Calculated properties

crystal  space group  method  remark  result
AgAsS2  C2/c  r2SCAN  -  cell volume V (Z = 4) 329.8 Å³
CrOF2  I41/amd  r²SCAN+U  -  cell volume V (Z = 8) 491.8 Å³
PtPb3P2  P1  r2SCAN  -  cell volume V (12 atoms) 307.2 Å³
L12 FeAu3  -  PET-OMat-S (machine-learned potential)  not the ground state  cell volume V (Z = 1) 67.36 Å³; volume per atom 16.84 Å³
LaAuTe2  Pbcm  r²SCAN+rVV10  -  cell volume V (Z = 4) 466.7 Å³
dialuminum tritelluride  Imm2  PBEsol  -  cell volume V 311.0 Å³; number of atoms in the cell 10
LiNbO3-type zinc metagermanate  -  r2SCAN  -  cell volume V (hexagonal axes, Z = 6) 285.9 Å³
ScMoO4  Pbcn  r²SCAN+U  -  cell volume V 277.0 Å³; number of formula units Z 4
Cs2ZnCl4  I4/mmm  r2SCAN  -  cell volume V (Z = 2) 435.9 Å³
LB4  I41cd  r2SCAN  -  cell volume V (104 atoms) 933.9 Å³
Na5Co2S4Br  I4mm  PET-OMat-S (machine-learned potential)  -  cell volume V 524.7 Å³; number of formula units Z 2
alpha-LiFeO2-type lithium indate  -  r²SCAN+rVV10  -  cell volume V 171.8 Å³; number of formula units Z 4